Simulation summary

| Formula | Symmetry | Functional | Result |
|---|---|---|---|
| HoAu3 | Pmmn | optB88-vdW | unit-cell volume 159.3 Å³; number of atoms in the cell 8 |
| ordered Ba0.25Sr0.75 | Fm-3m | PET-OMAD-S (machine-learned potential) | unit-cell volume (16 atoms) 846.8 Å³; volume per atom 52.92 Å³ |
| TaZrC2 | P4/mmm | r²SCAN | unit-cell volume (4 atoms) 47.89 Å³ |
| AcSCl | F-43m | HSE12 | unit-cell volume 347.2 Å³; number of atoms in the cell 12 |
| AlCa | P6_3/mmc | HSE06 | unit-cell volume (8 atoms) 257.9 Å³; volume per atom 32.23 Å³ |
| PdPtW6 | P4/mmm | GGA-PBE | unit-cell volume 126.7 Å³; number of atoms in the cell 8 |
| Al2ZnW | I4/mmm | r²SCAN | unit-cell volume 116.7 Å³; number of formula units Z 2; volume per atom 14.59 Å³ |
| P2O5 | Fdd2 | GGA-PBEsol | unit-cell volume 721.1 Å³; number of formula units Z 8; volume per atom 12.88 Å³ |